DFT results

Crystal	Method	Work of separation [J/m²]	Shortest distance across [Å]	Interface dipole [eV]
film of hexagonal Si₃N₄(112̄0) on SrNb₂O₆(101)	r2SCAN+rVV10	1.32	1.65	0.821